{"formula": "SnPb2MgSe4", "sg": "P2/m, monoclinic", "xc": "MACE-MPA-0 (machine-learned potential)", "cell volume V [Å³]": 218.8, "number of formula units Z": 1, "volume per atom [Å³]": 27.35}
{"formula": "half-Heusler BiPtY", "xc": "MACE-MPA-0+D3(BJ) (machine-learned potential)", "cell volume V [Å³]": 294.7, "number of atoms in the cell": 12}
{"formula": "hcp Lu", "xc": "AM05", "cell volume V (2 atoms) [Å³]": 55.54}
{"formula": "RhPdBaGe2", "sg": "F222, orthorhombic", "xc": "DFT (r2SCAN)", "cell volume V [Å³]": 1321, "number of formula units Z": 12}
{"formula": "defect chalcopyrite Al2ZnSe4", "xc": "DFT-PBE", "cell volume V (Z = 2) [Å³]": 348.0, "volume per atom [Å³]": 24.86}
{"formula": "Ga3Fe2N5", "sg": "C2, monoclinic", "xc": "DFT (r2SCAN)", "cell volume V [Å³]": 227.4, "number of formula units Z": 2}
{"formula": "paraelectric NbLiO3", "sg": "R-3c, rhombohedral", "xc": "r2SCAN+rVV10", "cell volume V (hexagonal axes) [Å³]": 316.2, "number of atoms in the cell": 30, "volume per atom [Å³]": 10.54}
{"formula": "SnSi", "sg": "R3m, rhombohedral", "xc": "PET-OMat-S (machine-learned potential)", "cell volume V (hexagonal axes) [Å³]": 831.7, "number of formula units Z": 15}
{"formula": "SrSb3", "sg": "C2/m, monoclinic", "xc": "DFT (r2SCAN)", "cell volume V [Å³]": 528.2, "number of atoms in the cell": 16}
{"formula": "Co2Mo3Ti5Zr18", "sg": "P-6m2, hexagonal", "xc": "DFT (r2SCAN)", "cell volume V [Å³]": 575.1, "number of formula units Z": 1}
{"formula": "Mo9VAs8", "sg": "P4/m, tetragonal", "xc": "DFT-PBEsol", "cell volume V [Å³]": 294.8, "number of formula units Z": 1, "volume per atom [Å³]": 16.38}
{"formula": "Sn2HfSiO8", "sg": "P3m1, trigonal", "xc": "SevenNet-0 (machine-learned potential)", "cell volume V [Å³]": 314.1, "number of formula units Z": 1}
{"formula": "β-LiSn", "sg": "I41/amd", "xc": "DFT (r2SCAN)", "cell volume V [Å³]": 507.8, "number of formula units Z": 12, "volume per atom [Å³]": 21.16}
{"formula": "NbI2", "sg": "F-43m, cubic", "xc": "r2SCAN+rVV10", "cell volume V (48 atoms) [Å³]": 1411}
{"formula": "V2Cu3Sb4", "sg": "P63/mmc", "xc": "DFT (r2SCAN)", "cell volume V (Z = 2) [Å³]": 335.0, "volume per atom [Å³]": 18.61}
{"formula": "In2ScLi2", "sg": "R-3m, rhombohedral", "xc": "DFT (r2SCAN)", "cell volume V (hexagonal axes) [Å³]": 318.6, "number of formula units Z": 3}